Computed values

According to mBEEF, Co$_5$Zr (space group F$\bar{4}$3m) has a unit-cell volume of 302.5 Å³, a number of atoms in the cell of 24 and a volume per atom of 12.60 Å³.
At the PET-MAD-S 1.6+D3(BJ) (machine-learned potential) level, CH$_4$N$_2$Se (space group Pmc2$_1$) shows a volume of the unit cell of 367.3 Å³ and a number of formula units Z of 4.
At the PBEsol level, Cd$_4$Se$_3$Te (space group P6$_3$mc) shows a unit-cell volume of 475.3 Å³ and a number of formula units Z of 2.
At the PBEsol level, Mg4GaSn5 (space group P4/mmm) shows a cell volume V (10 atoms) of 230.8 Å³.
At the PET-OMat-S (machine-learned potential) level, Co$_9$Nb$_2$W (space group R3m) shows a unit cell volume (hexagonal axes) of 428.0 Å³, a number of formula units Z of 3 and a volume per atom of 11.89 Å³.
According to PBEsol, As$_2$BaCoRu (space group I$\bar{4}$m2) has a unit-cell volume (Z = 2) of 198.1 Å³.
At the r2SCAN level, NdSbSc (space group I4/mmm) shows a conventional cell volume (12 atoms) of 330.7 Å³.
At the r2SCAN+rVV10 level, Cu$_3$Hf$_3$SbSn$_3$ (space group R3c) shows a unit cell volume (hexagonal axes) of 1138 Å³ and a number of atoms in the cell of 60.
According to MACE-MPA-0 (machine-learned potential), Ge$_2$NiZr (space group Pmn2$_1$) has a volume of the conventional unit cell of 130.9 Å³ and a number of atoms in the cell of 8.
At the PBEsol level, AlAs$_4$Ga$_4$Sb (space group R3m) shows a unit cell volume (hexagonal axes) of 715.9 Å³ and a number of formula units Z of 3.
At the r2SCAN level, GdPd3 (space group Pm-3m) shows a unit-cell volume of 70.32 Å³, a number of atoms in the cell of 4 and a volume per atom of 17.58 Å³.
At the r2SCAN level, cubic Heusler GeMn$_3$ (remark: doubtful) shows a cell volume (16 atoms) of 223.4 Å³.
At the PET-OMat-S (machine-learned potential) level, TiNiPdSiGe (space group Imm2) shows a volume of the unit cell (Z = 2) of 147.9 Å³.
At the r2SCAN+U level, Fe$_2$MgO$_6$Pt (space group R3) shows a unit cell volume (hexagonal axes) of 313.8 Å³ and a number of atoms in the cell of 30.
At the rMS-RPBEl level, ordered InP$_{0.75}$Sb$_{0.25}$ (space group P3m1) shows a cell volume V of 228.0 Å³ and a number of atoms in the cell of 8.
At the PBEsol level, CaClLiSe (space group R3m) shows a unit cell volume (hexagonal axes) of 351.6 Å³, a number of formula units Z of 3 and a volume per atom of 29.30 Å³.
According to TM, Pd2PTe3 (space group P-3m1) has a conventional cell volume (Z = 2) of 266.1 Å³.
At the r2SCAN+rVV10 level, BrRb (space group Cmcm) shows a conventional cell volume (8 atoms) of 292.3 Å³.
According to r2SCAN+rVV10, Al2Si4O10(O2) (space group P-1) has a volume of the unit cell (18 atoms) of 215.1 Å³.
At the r2SCAN level, Ag$_2$Ca$_4$O (space group I4/mmm) shows a volume of the unit cell (14 atoms) of 342.9 Å³.
At the r2SCAN level, AlInNi (space group F$\bar{4}$3m) shows a unit cell volume of 207.0 Å³, a number of atoms in the cell of 12 and a volume per atom of 17.25 Å³.
According to PET-OMAD-S (machine-learned potential), Ag$_2$CaSe$_2$ (space group P$\bar{3}$m1) has a unit cell volume (Z = 1) of 110.9 Å³ and a volume per atom of 22.19 Å³.
At the MACE-MPA-0 (machine-learned potential) level, NiSi$_3$TiW (space group Amm2) (remark: doubtful: it relaxed to a cell whose proportions differ from the given one's by over 8%) shows a volume of the conventional unit cell of 163.4 Å³ and a number of formula units Z of 2.
According to r2SCAN+rVV10, S$_3$Sb$_2$ (space group Pnma) has a unit cell volume (40 atoms) of 988.4 Å³.